First-principles data

| formula | symmetry | system | functional | remark | result |
|---|---|---|---|---|---|
| In3Al2As4Sb | Imm2 | (010) surface, 8.5 Å film | PBEsol+D3 | doubtful: it includes the strain energy of another functional's geometry | E_surf 0.77 J m-2 |
| Ru2TiGe | P4/mmm | - | DFT (r2SCAN) | - | magnitude of CQ(Ti) 16.0 MHz; frequency of the uppermost Ti NQR line 3.42 MHz; germanium electric field gradient (Vzz) 5.08 ×10²¹ V/m²; ηQ(Ge) 0.00; magnitude of CQ(Ge) 24.1 MHz; frequency of the uppermost Ge NQR line 4.01 MHz |
| C9H11ClCuN6 | Pmn2_1 | - | r2SCAN+rVV10 shifted to the HSE06 gap | - | n∞ 1.69; high-frequency dielectric constant 2.85; index of refraction n for 589 nm light 1.71; Δn (long-wavelength limit) 0.166; birefringence at 589 nm 0.187; Abbe number 34 |
| Ti6Co5Ni | Immm | - | PBEsol+DMFT | - | largest long-lived d-shell local moment in the paramagnetic state 0.451 μB; largest equal-time local magnetic moment of any d shell 1.629 μB; quasi-particle mass in units of the bare band mass 1.588 |